Computed values

| Compound | Space group | Case | Functional | Remark | Result |
|---|---|---|---|---|---|
| Er2UO6 | Immm | - | DFT (r2SCAN) | - | E_form -3.79 eV/atom |
| LiYMo2O8 (lithium yttrium double molybdate) | P-1 | n-type carriers | HSE06 + spin-orbit coupling | The electrons are so heavy that they may hop rather than move in bands, which the calculation assumes | maximum PF/τ at room temperature 4.5 ×10¹⁰ W/(m K² s); maximum PF/τ at 600 K 5.5 ×10¹⁰ W/(m K² s); maximum PF/τ at 900 K 5.6 ×10¹⁰ W/(m K² s) |
| AlN (aluminium nitride) | - | diffusion of the C_N-V_N complex, doubly positive | hybrid DFT (HSE06) | - | barrier to migration along the (0 0 1) plane 3.39 eV; peak energy of the highest guest-atom jump 2.06 eV |
| GdPdSbO6 | P312 | - | DFT (r2SCAN) | - | per-atom electron population of the occupied Sb(5s) states 0.7; centroid of the occupied Sb 5s PDOS (E_VBM = 0) -7.77 eV; per-atom electron population of the occupied Sb(5p) states 1.0; centroid of the occupied Sb 5p PDOS (E_VBM = 0) -4.71 eV; per-atom electron population of the occupied O(2p) states 4.9; centroid of the occupied O 2p PDOS (E_VBM = 0) -2.66 eV |
| Zr3O3N2 | Cm | substitutional C on the O site, site at 0.55 0 0.01, multiplicity 2, Wyckoff letter a | hybrid DFT (HSE06) | further charges may be stable | (3+/4+) defect level above the top of the valence band 1.05 eV; (3+/4+) defect level below the bottom of the conduction band 2.82 eV; (2+/3+) defect level above the top of the valence band 1.11 eV; (2+/3+) defect level below the bottom of the conduction band 2.77 eV; (2-/2+) defect level above the top of the valence band 1.85 eV; (2-/2+) defect level below the bottom of the conduction band 2.03 eV |
| α-MoO3 | Pnma | - | r2SCAN+rVV10 | - | elastic constant C44 70.4 GPa; elastic constant C55 42.1 GPa; elastic constant C66 46.2 GPa |
| Sc4Pd2AuGa | R-3m | - | DFT (r2SCAN) | - | 400–700 nm absorption cross section per volume of a sphere in water in the small-particle limit 24 μm²/μm³; 700–1350 nm absorption cross section per volume of a sphere in water in the small-particle limit 9.6 μm²/μm³ |
| Fe4CoGa5 | P4/mmm | - | BEEF-vdW | - | net spin moment 0.24 μB/atom |
| YPt2Al3 | P6/mmm | - | DFT (r2SCAN) | - | spectral width of the indefinite-permittivity range 0.00 eV; mean interband ε″ (800–2500 nm) 42 |
| Mn3P | Cmcm | -2.4% uniaxial strain along [010], other dimensions held | PBEsol+DMFT | - | largest screened d-shell local moment in the paramagnetic phase 1.553 Bohr magnetons; largest instantaneous d-shell magnetic moment 2.436 Bohr magnetons; QP mass enhancement 3.182 |
| LiCd2Zn2AlS6 | I-42d | - | r2SCAN+rVV10 | - | cell volume per atom 21.1 Å3/atom |
| MgPtAsO6 | P-31c | - | DFT (r2SCAN) | without LO-TO splitting | highest phonon wavenumber at q = 0 (without LO–TO splitting) 698 cm⁻¹ |